Calculated properties

V5Mo4Re (P4/mmm) by r²SCAN -> imaginary part of the interband dielectric function at 0.5 eV 59, imaginary part of the interband dielectric function at 0.75 eV 35, imaginary part of the interband dielectric function at 1 eV 34, imaginary part of the interband dielectric function at 1.25 eV 35, imaginary part of the interband dielectric function at 1.5 eV 32, imaginary part of the interband dielectric function at 2 eV 27
rock-salt ThN (Fm-3m) by r²SCAN -> imaginary part of the interband dielectric function at 3 eV 1.2, imaginary part of the interband dielectric function at 5 eV 5.2
W4Rh5Zn (P4/mmm) by r²SCAN -> imaginary part of the interband dielectric function at 3 eV 22, imaginary part of the interband dielectric function at 5 eV 13
Pd2PtAg9 (P4/mmm) by r²SCAN -> imaginary part of the interband dielectric function at 3 eV 9.5, imaginary part of the interband dielectric function at 5 eV 3.9
Ba4BiAs2 (I-42d) by r2SCAN+rVV10 -> imaginary part of the interband dielectric function at 0.5 eV 18, imaginary part of the interband dielectric function at 0.75 eV 11, imaginary part of the interband dielectric function at 1 eV 4.6, imaginary part of the interband dielectric function at 1.25 eV 1.3, imaginary part of the interband dielectric function at 1.5 eV 0.70, imaginary part of the interband dielectric function at 2 eV 3.6
Ti2CuSi4 (Cmcm) by r²SCAN -> imaginary part of the interband dielectric function at 3 eV 17, imaginary part of the interband dielectric function at 5 eV 15
CaIrZnSn (C2/m) by r²SCAN -> imaginary part of the interband dielectric function at 0.5 eV 49, imaginary part of the interband dielectric function at 0.75 eV 29, imaginary part of the interband dielectric function at 1 eV 27, imaginary part of the interband dielectric function at 1.25 eV 24, imaginary part of the interband dielectric function at 1.5 eV 23, imaginary part of the interband dielectric function at 2 eV 10
Ca2Rh3PtSi4 (P-4m2) by r²SCAN -> imaginary part of the interband dielectric function at 3 eV 8.4, imaginary part of the interband dielectric function at 5 eV 5.8
BaAlSn (P63/mmc) by r²SCAN -> imaginary part of the interband dielectric function at 0.5 eV 19, imaginary part of the interband dielectric function at 0.75 eV 15, imaginary part of the interband dielectric function at 1 eV 6.8, imaginary part of the interband dielectric function at 1.25 eV 5.8, imaginary part of the interband dielectric function at 1.5 eV 12, imaginary part of the interband dielectric function at 2 eV 18
Tm2Al3Si2 (C2/m) by r²SCAN -> imaginary part of the interband dielectric function at 0.5 eV 35, imaginary part of the interband dielectric function at 0.75 eV 33, imaginary part of the interband dielectric function at 1 eV 32, imaginary part of the interband dielectric function at 1.25 eV 30, imaginary part of the interband dielectric function at 1.5 eV 30, imaginary part of the interband dielectric function at 2 eV 29
V4Mn3Rh (P4/mmm) by r²SCAN -> imaginary part of the interband dielectric function at 0.5 eV 73, imaginary part of the interband dielectric function at 0.75 eV 58, imaginary part of the interband dielectric function at 1 eV 31, imaginary part of the interband dielectric function at 1.25 eV 24, imaginary part of the interband dielectric function at 1.5 eV 27, imaginary part of the interband dielectric function at 2 eV 20
Ba5PbI4 (I4/m) by r2SCAN+rVV10 -> imaginary part of the interband dielectric function at 0.5 eV 9.2, imaginary part of the interband dielectric function at 0.75 eV 3.0, imaginary part of the interband dielectric function at 1 eV 2.5, imaginary part of the interband dielectric function at 1.25 eV 4.9, imaginary part of the interband dielectric function at 1.5 eV 5.8, imaginary part of the interband dielectric function at 2 eV 4.9
MgAg2Zn (P4/mmm) by r²SCAN -> imaginary part of the interband dielectric function at 0.5 eV 34, imaginary part of the interband dielectric function at 0.75 eV 14, imaginary part of the interband dielectric function at 1 eV 5.1, imaginary part of the interband dielectric function at 1.25 eV 3.6, imaginary part of the interband dielectric function at 1.5 eV 5.9, imaginary part of the interband dielectric function at 2 eV 14
CaLa2Au3 (P4/mmm) by r²SCAN -> imaginary part of the interband dielectric function at 0.5 eV 57, imaginary part of the interband dielectric function at 0.75 eV 41, imaginary part of the interband dielectric function at 1 eV 30, imaginary part of the interband dielectric function at 1.25 eV 19, imaginary part of the interband dielectric function at 1.5 eV 14, imaginary part of the interband dielectric function at 2 eV 12
PuSi2 (P6/mmm) by r²SCAN -> imaginary part of the interband dielectric function at 3 eV 14, imaginary part of the interband dielectric function at 5 eV 13
MgRhGa2 (P21/c) by r²SCAN -> imaginary part of the interband dielectric function at 0.5 eV 67, imaginary part of the interband dielectric function at 0.75 eV 39, imaginary part of the interband dielectric function at 1 eV 33, imaginary part of the interband dielectric function at 1.25 eV 28, imaginary part of the interband dielectric function at 1.5 eV 21, imaginary part of the interband dielectric function at 2 eV 23
LaPt9In2 (R-3m) by r²SCAN -> imaginary part of the interband dielectric function at 0.5 eV 80, imaginary part of the interband dielectric function at 0.75 eV 58, imaginary part of the interband dielectric function at 1 eV 54, imaginary part of the interband dielectric function at 1.25 eV 40, imaginary part of the interband dielectric function at 1.5 eV 36, imaginary part of the interband dielectric function at 2 eV 30
Y3Ag4Sn4 (Immm) by r²SCAN -> imaginary part of the interband dielectric function at 0.5 eV 35, imaginary part of the interband dielectric function at 0.75 eV 20, imaginary part of the interband dielectric function at 1 eV 16, imaginary part of the interband dielectric function at 1.25 eV 16, imaginary part of the interband dielectric function at 1.5 eV 22, imaginary part of the interband dielectric function at 2 eV 19
Sn6TeSe3S2 (C2/m) by r2SCAN+rVV10 -> imaginary part of the interband dielectric function at 0.5 eV 6.4, imaginary part of the interband dielectric function at 0.75 eV 9.3, imaginary part of the interband dielectric function at 1 eV 13, imaginary part of the interband dielectric function at 1.25 eV 15, imaginary part of the interband dielectric function at 1.5 eV 21, imaginary part of the interband dielectric function at 2 eV 25
LaGa2Al (Cmcm) by r²SCAN -> imaginary part of the interband dielectric function at 0.5 eV 41, imaginary part of the interband dielectric function at 0.75 eV 38, imaginary part of the interband dielectric function at 1 eV 37, imaginary part of the interband dielectric function at 1.25 eV 41, imaginary part of the interband dielectric function at 1.5 eV 42, imaginary part of the interband dielectric function at 2 eV 28
ScHfMo4 (F-43m) by r²SCAN -> imaginary part of the interband dielectric function at 3 eV 21, imaginary part of the interband dielectric function at 5 eV 11
Zr2MoRh (Fm-3m) by r²SCAN -> imaginary part of the interband dielectric function at 3 eV 27, imaginary part of the interband dielectric function at 5 eV 12
SrCaPd2In4 (Amm2) by r²SCAN -> imaginary part of the interband dielectric function at 0.5 eV 39, imaginary part of the interband dielectric function at 0.75 eV 33, imaginary part of the interband dielectric function at 1 eV 29, imaginary part of the interband dielectric function at 1.25 eV 28, imaginary part of the interband dielectric function at 1.5 eV 19, imaginary part of the interband dielectric function at 2 eV 15
SrCu3Si (P4/nmm) by r²SCAN -> imaginary part of the interband dielectric function at 0.5 eV 12, imaginary part of the interband dielectric function at 0.75 eV 7.8, imaginary part of the interband dielectric function at 1 eV 15, imaginary part of the interband dielectric function at 1.25 eV 20, imaginary part of the interband dielectric function at 1.5 eV 22, imaginary part of the interband dielectric function at 2 eV 15
MgHfPd2Ga2 (P-3m1) by r²SCAN -> imaginary part of the interband dielectric function at 0.5 eV 64, imaginary part of the interband dielectric function at 0.75 eV 23, imaginary part of the interband dielectric function at 1 eV 14, imaginary part of the interband dielectric function at 1.25 eV 9.2, imaginary part of the interband dielectric function at 1.5 eV 11, imaginary part of the interband dielectric function at 2 eV 14
Rh5In6 (Immm) by r²SCAN -> imaginary part of the interband dielectric function at 3 eV 9.2, imaginary part of the interband dielectric function at 5 eV 8.7
PaNiAs (P-6m2) by r²SCAN -> imaginary part of the interband dielectric function at 3 eV 12, imaginary part of the interband dielectric function at 5 eV 11
SrPd (P63/mmc) by r²SCAN -> imaginary part of the interband dielectric function at 0.5 eV 54, imaginary part of the interband dielectric function at 0.75 eV 24, imaginary part of the interband dielectric function at 1 eV 11, imaginary part of the interband dielectric function at 1.25 eV 7.8, imaginary part of the interband dielectric function at 1.5 eV 7.9, imaginary part of the interband dielectric function at 2 eV 5.9
La5N4F (Immm) by r²SCAN -> imaginary part of the interband dielectric function at 3 eV 3.4, imaginary part of the interband dielectric function at 5 eV 6.0
Tb9Sb5O5 (P4/n) by r²SCAN -> imaginary part of the interband dielectric function at 3 eV 9.0, imaginary part of the interband dielectric function at 5 eV 8.8
Sr3Cu2Ge3 (Cmcm) by r²SCAN -> imaginary part of the interband dielectric function at 0.5 eV 24, imaginary part of the interband dielectric function at 0.75 eV 17, imaginary part of the interband dielectric function at 1 eV 14, imaginary part of the interband dielectric function at 1.25 eV 15, imaginary part of the interband dielectric function at 1.5 eV 11, imaginary part of the interband dielectric function at 2 eV 14
TiNb2C2 (C2/c) by r²SCAN -> imaginary part of the interband dielectric function at 0.5 eV 55, imaginary part of the interband dielectric function at 0.75 eV 30, imaginary part of the interband dielectric function at 1 eV 25, imaginary part of the interband dielectric function at 1.25 eV 26, imaginary part of the interband dielectric function at 1.5 eV 28, imaginary part of the interband dielectric function at 2 eV 20